First-principles data

scandium gallium molybdenum oxide (Sc11Ga20MoO48) (P1)
functional: r2SCAN
total magnetic moment: 3.00 μB per formula unit

lithium niobium phosphide (Li5NbP3) (Imm2)
functional: r2SCAN
remark: the magnetic order is undecided
net magnetic moment: 1.0 μB/formula unit

lanthanum silver oxide (LaAgO2) (R-3m)
functional: r2SCAN
total spin moment: 0.00 μB per formula unit

vanadium boride (VB3) (C2/m)
functional: r2SCAN
net magnetic moment: 0.00 μB/formula unit

YAl2AsSe6 (Pm)
functional: r2SCAN+rVV10
magnetic moment: 0.00 μB per formula unit

Cs2NaS (P63/mmc)
functional: vdW-DF3-opt2
net moment: 0.00 μB/formula unit

KMg(CO3)(HCO3) (P1)
functional: r2SCAN
net magnetic moment: 0.00 μB/formula unit

intermetallic La2NiAl (Pm-3m)
functional: r2SCAN
total spin moment: 0.00 μB per formula unit

KLiSiF6 (P312)
functional: r2SCAN
total spin moment per formula unit: 0.00 μB

spinel CdCr2Se4
functional: HSE06
total spin moment: 6.00 μB per formula unit

Na3BO3 (P-1)
functional: r2SCAN
net magnetic moment: 0.00 μB/formula unit

intermetallic ZrV6Sn4 (R-3m)
functional: r2SCAN
magnetic moment: 0.34 μB/formula unit

chromium sulfide (CrS) (C2/c)
functional: revTPSS
remark: in its own antiferromagnetic order
total spin moment per formula unit: 0.00 μB

BaCaZnTe3 (Pnma)
functional: r2SCAN
M_tot per f.u.: 0.00 μB

platinum indium telluride (PtIn2Te5) (Pmma)
functional: r2SCAN+rVV10
total magnetic moment per formula unit: 0.00 μB

intermetallic ScPd6Sn (P4/mmm)
functional: r2SCAN
magnetic moment: 0.00 μB/formula unit